Calculated properties

DFT (PBEsol) predicts that blue gold (AuIn2) has a lowest zone-centre optic mode frequency (negative when imaginary) of 115.8 cm⁻¹.

HSEsol predicts that copper zinc tin sulphide (space group P-42m) (-2.4% biaxial strain in the (001) plane) has a calculated bandgap of 1.16 eV.

r2SCAN meta-GGA predicts that Y2Ru2Si2C (space group C2/m) has a mean atoms-in-molecules (AIM) basin volume for Y of 14.9 Å^3, a mean atoms-in-molecules (AIM) basin volume for Ru of 19.6 Å^3, a mean atoms-in-molecules (AIM) basin volume for Si of 17.9 Å^3 and a mean atoms-in-molecules (AIM) basin volume for C of 12.6 Å^3.

HSE06 hybrid DFT predicts that Ti4SnTe8 (space group F-43m) has a largest absolute integrated magnetization in any Ti atomic sphere of 0.92 μB.

r2SCAN meta-GGA predicts that Sc2MgRuC (space group P4/mmm) has an unscreened free-carrier plasma energy ħω_p of 2.97 eV, a minimum unscreened ħω_p over polarizations of 2.81 eV, an energy of the lowest-lying plasmon of 15.52 eV, a localised surface plasmon Q factor (−ε1/ε2) for 633 nm light of 0.03, a solar absorptance αs (opaque) of 48 % and a T_vis of a 10 nm film of 26 %.

r2SCAN + SOC predicts that free carriers (electrons) in CaZn2P2 (space group P-3m1) (remark: The undoped crystal's own electrons and holes change the coefficient by 10 μV/K or more up to 10¹⁸ per cm³ at 900 K, and the second set's often at heavier doping and lower temperature too. Those values hang on the gap, and on giving electrons and holes the same relaxation time. r2SCAN usually makes a gap too narrow. HSE06 gives these bands a gap of 1.51 eV) has a thermopower at 900 K for a doping level of 1e+18 cm⁻³ of -656 μV/K, a thermopower at 900 K for a doping level of 1e+19 cm⁻³ of -474 μV/K, a thermopower at 900 K for a doping level of 1e+20 cm⁻³ of -281 μV/K and a thermopower at 900 K for a doping level of 1e+21 cm⁻³ of -116 μV/K.

r2SCAN meta-GGA predicts that Fe12As5 (space group R32) has a modulus of elasticity in shear of 45 GPa and a modulus of elasticity in tension of 120 GPa.

r2SCAN meta-GGA predicts that the (010) facet of Sr2Rh3 (space group Cmce) has an E_surf of 0.76 J m-2.

r2SCAN+rVV10 predicts that C16H16Cl2O2Sn (space group Cc) has a minimum hydrogen–carbon bond distance d_min of 1.08 angstrom, a minimum carbon–oxygen bond distance d_min of 1.25 angstrom, a C–C nearest-neighbor distance of 1.39 angstrom, a minimum carbon–chlorine bond distance d_min of 1.77 angstrom and a minimum tin–carbon bond distance d_min of 2.13 angstrom.

r2SCAN+rVV10 gives BiNiTe (space group P3m1) an imaginary part of the dielectric constant due to interband transitions at 0.5 eV of 29, an imaginary part of the dielectric constant due to interband transitions at 0.75 eV of 31, an imaginary part of the dielectric constant due to interband transitions at 1 eV of 29, an imaginary part of the dielectric constant due to interband transitions at 1.25 eV of 27, an imaginary part of the dielectric constant due to interband transitions at 1.5 eV of 25 and an imaginary part of the dielectric constant due to interband transitions at 2 eV of 25.

r2SCAN meta-GGA gives TaRhPd2 (space group P4/mmm) a principal component of the electric field gradient at the tantalum site of 2.04 ×10²¹ V/m², a η of the EFG at Ta of 0.00, an unsigned quadrupole coupling constant (QCC) of Ta of 156 MHz, a highest NQR transition frequency for Ta of 33.4 MHz, a principal component of the electric field gradient at the rhodium site of -8.15 ×10²¹ V/m² and a η of the EFG at Rh of 0.00.

DFT (PBEsol) predicts that Mn2Co4AlSn (space group R-3m) (on the lattice of Mn2Co4AlGe) has a total magnetic moment per atom of 1.13 Bohr magnetons per atom.

r2SCAN with the gap of HSE06, with independent particles gives Mg9Ag6Sb8 (space group F-43m) a thin-film extinction coefficient (k) at λ = 365 nm of 3.02 and a n_film(365 nm) of 4.16.

r2SCAN+rVV10 predicts that cubic TiRu(100) on a rhombohedral LiNbO3(11-20) substrate has a closest atomic contact across the interface of 1.82 angstrom and an interfacial dipole energy of 0.40 eV.

r2SCAN meta-GGA predicts that Sc2TiCu (space group P4/mmm) (-1% uniaxial strain along [001]) has a strain averaged over the two transverse directions of 0.381 %.

r2SCAN meta-GGA predicts that ZrSn2O6 (space group P-31m) has a lattice vibrational free energy at 50 K of 69 meV atom⁻¹, a lattice vibrational free energy at 100 K of 68 meV atom⁻¹, a lattice vibrational free energy at 200 K of 60 meV atom⁻¹, a lattice vibrational free energy at 298 K of 46 meV atom⁻¹, a lattice vibrational free energy at 600 K of -35 meV atom⁻¹ and a lattice vibrational free energy at 1000 K of -196 meV atom⁻¹.

r2SCAN meta-GGA predicts that the (11-20) facet of rhombohedral barium metatitanate (space group R3m) (outermost layer a half layer of O, subsurface BaTiO) has an E_surf of 1.17 J m-2.

DFT (PBEsol) gives Ir7Ga (space group Fm-3m) a lowest zone-centre optic mode frequency (negative when imaginary) of 78.26 cm⁻¹.

r2SCAN shifted to the HSE06 gap predicts that K6PuO6 (space group R-3) has a static refractive index n(0) of 1.76, an electronic part of the relative permittivity (εel) of 3.10, a refractive index n (λ = 589 nm) of 1.81, a long-wavelength Δn of 0.008, a birefringence at 589 nm of 0.014 and a νd of 20.

r2SCAN meta-GGA predicts that Ir2Ni2GeSi (space group P4mm) has an electronic density of states near the Fermi level (within about 0.2 eV) of 0.845 states/eV per atom, a Voigt–Reuss–Hill shear modulus of 63.82 GPa, a Young's modulus E in the Hill approximation of 176.1 GPa, a stiffness matrix element C11 of 298.3 GPa, a stiffness matrix element C12 of 209.8 GPa and a stiffness matrix element C13 of 200.9 GPa.

r2SCAN meta-GGA predicts that CaCoSi3 (space group I4mm) has a reflectance at a wavelength of 450 nm of 51 %, a reflectance at a wavelength of 550 nm of 51 %, a reflectance at a wavelength of 633 nm of 54 % and a reflectance at a wavelength of 650 nm of 55 %.

DFT (PBEsol) gives CuAgSbO3 (space group Pc) (remark: doubtful) a b-axis length of 5.901 angstrom and a mean distance d_avg of the 6 nearest atoms from the Sb site of 2.220 angstrom.

r2SCAN+U gives dysprosium cobaltate (space group Pnma) a largest phonon frequency in the Brillouin zone of 694 cm⁻¹, a highest zone-centre LO frequency of 694 cm⁻¹, an average phonon frequency ⟨ω⟩ of 378 cm⁻¹, a Debye temperature θD from the average phonon frequency of 725 K, a largest gap in the vibrational density of states (VDOS) of 43 cm⁻¹ and a phonon zero-point energy EZP of 70.2 meV atom⁻¹.

PET-MAD-S 1.6 (machine-learned potential) predicts that Ba2AuO2Cl (space group R-3m) has a stiffness matrix element C44 of 10.07 GPa, a Voigt-Reuss-Hill Poisson ratio ν_VRH of 0.362, a polycrystalline longitudinal elastic wave velocity vl of 3.277 km/s, a speed of sound (shear waves, polycrystal) of 1.523 km/s and a θD from the mean sound velocity of 172.0 K.

r2SCAN meta-GGA gives FeRuPtGa (space group F-43m) a Fe 3d PDOS per atom integrated over occupied states of 6.4, an iron 3d band centre (filled states only, Fermi level at zero) of -4.08 eV, a Ru 4d PDOS per atom integrated over occupied states of 7.5, a ruthenium 4d band centre (filled states only, Fermi level at zero) of -2.85 eV, a Pt 5d PDOS per atom integrated over occupied states of 9.0 and a platinum 5d band centre (filled states only, Fermi level at zero) of -4.61 eV.

r2SCAN meta-GGA predicts that NiAlIO6 (space group P42nm) has a volume per atom of 10.0 A^3/atom.

HSE06 hybrid DFT gives ScCu4In (space group F-43m) (+2.4% uniaxial strain along [001]) a lowest zone-centre optic mode frequency (negative when imaginary) of 98.11 cm⁻¹.

r2SCAN+rVV10 gives Rb2Zn2SbAs (space group P-6m2) an imaginary part of the dielectric constant due to interband transitions at 3 eV of 9.4 and an imaginary part of the dielectric constant due to interband transitions at 5 eV of 4.7.

r2SCAN+rVV10 predicts that the (11-21) facet of Cd3Sb2S (space group P-6m2) (remark: perhaps lowered by a distortion) has an E_surf of 0.37 J m-2.

r2SCAN meta-GGA gives Li3AlMo2O6(AsO4)2 (space group P-1) a mean atoms-in-molecules (AIM) basin volume for Li of 3.4 Å^3, a mean atoms-in-molecules (AIM) basin volume for Al of 3.2 Å^3, a mean atoms-in-molecules (AIM) basin volume for Mo of 8.9 Å^3, a mean atoms-in-molecules (AIM) basin volume for As of 7.4 Å^3 and a mean atoms-in-molecules (AIM) basin volume for O of 14.2 Å^3.

r2SCAN meta-GGA predicts that LaY2Cu (space group P4mm) has a width of the hyperbolic frequency range of 0.00 eV and an interband ε2 averaged over 800–2500 nm of 38.

r2SCAN meta-GGA gives Rh2GaAs (space group Pmn21) a density of 9.63 g/cm^3, an energy relative to competing phases of 65 meV atom⁻¹, a cohesive energy of 4.72 eV/atom and a Fermi-level density of states of 0.39 per eV per atom.